Simulation summary

| Formula | Space group | Functional | Remark | Result |
|---|---|---|---|---|
| LaSiP₃ | P2₁/c | HSE06 + spin-orbit coupling | - | thermopower S at 900 K (undoped, direction of second-highest electrical conductivity) -390 μV K⁻¹; Seebeck coefficient S of the undoped material at 900 K along the principal axis of lowest conductivity -560 μV K⁻¹ |
| K3ErY2O6 | C2/m | DFT-r2SCAN | 4f levels left out | E_above_hull 1 meV atom⁻¹; density 4.87 g/cm3 |